Computed values

Formula, Space group, Method, Result
Pr3Tl, No. 221, r²SCAN, interband contribution to ε2 at 3 eV 9.7; interband contribution to ε2 at 5 eV 7.5
LaZnFe2O6, No. 6, r2SCAN+U, ΔEf -2.07 eV/atom